DFT results

tetragonal Fe2Ir6Zn (P4_2/mnm)
functional: r²SCAN
ρλ along the worst axis: 16.9 ×10⁻¹⁶ Ω m²
transport spin polarization Pt: -9 %

La2Pd6SnB (R-3m)
functional: r²SCAN
ρλ along the worst axis: 30.5 ×10⁻¹⁶ Ω m²

rhombohedral Pt3Ga2S2 (R-3m)
functional: r²SCAN
ρλ along the worst axis: 28.0 ×10⁻¹⁶ Ω m²

tetragonal Zr2MoPd (P4/mmm)
functional: r²SCAN
ρλ along the worst axis: 17.2 ×10⁻¹⁶ Ω m²

tetragonal WPt3 (I4/mmm)
functional: r²SCAN
ρλ along the worst axis: 16.3 ×10⁻¹⁶ Ω m²

tetragonal CaZn2GaAl (I-4m2)
functional: r²SCAN
ρλ along the worst axis: 13.2 ×10⁻¹⁶ Ω m²

tetragonal CoRhAl2 (P4/mmm)
functional: r²SCAN
ρλ along the worst axis: 29.3 ×10⁻¹⁶ Ω m²

tetragonal La2Au3ZnSi4 (P-4m2)
functional: r²SCAN
ρλ along the worst axis: 48.9 ×10⁻¹⁶ Ω m²

MgPd4Al3 (P4/mmm)
functional: r²SCAN
ρλ along the worst axis: 9.14 ×10⁻¹⁶ Ω m²

orthorhombic Sc3Rh2Si4 (Pnma)
functional: r²SCAN
ρλ along the worst axis: 59.9 ×10⁻¹⁶ Ω m²

orthorhombic LaY4S6 (Cmcm)
functional: r²SCAN
ρλ along the worst axis: 129 ×10⁻¹⁶ Ω m²

orthorhombic Sc3Mg13 (Amm2)
functional: r²SCAN
ρλ along the worst axis: 28.6 ×10⁻¹⁶ Ω m²

ScRu2Ga (P4/mmm)
functional: r²SCAN
ρλ along the worst axis: 9.49 ×10⁻¹⁶ Ω m²

rhombohedral Zn8Ga6Al (R-3)
functional: r²SCAN
ρλ along the worst axis: 13.7 ×10⁻¹⁶ Ω m²

orthorhombic Pt2HfSn (Cmcm)
functional: r²SCAN
ρλ along the worst axis: 24.6 ×10⁻¹⁶ Ω m²

hexagonal SrCu4Ga6 (P-6m2)
functional: r²SCAN
ρλ along the worst axis: 19.5 ×10⁻¹⁶ Ω m²